Calculated properties

## Cs$_2$PdH$_6$ [Fm$\bar{3}$m]
HSE06+BSE results
energy of the first bright exciton: 3.740 eV
refractive index at 589 nm including excitonic effects: 1.945

## C4Cl3CoO4Pb [R3], on the lattice of C4Cl3CoO4Ge
HSE06+BSE results
energy of the first bright exciton: 2.472 eV